Compound, Space group, Case, Theory, Remark, Dopant acceptor level above the valence-band top [eV], "Defect's deepest level, from the nearer band edge [eV]"
KBeAlTe3, C2/c, lithium incorporated on the beryllium sublattice, "r2SCAN+rVV10, against HSE06's band edges", -, 0.45, 0.45
α-Mg2C3, -, boron incorporated on the carbon sublattice, "r2SCAN+rVV10, against HSE06's band edges", -, 0.73, 0.73
Li5Ag4AuSc6In4O20, C2/m, cadmium incorporated on the indium sublattice, a hydrogen-like model (on r2SCAN's band mass), a hydrogen-like estimate, 0.11, 0.11
LiScS2, Pmmn, phosphorus incorporated on the sulfur sublattice, "r2SCAN+rVV10, against HSE06's band edges", -, 0.66, 0.66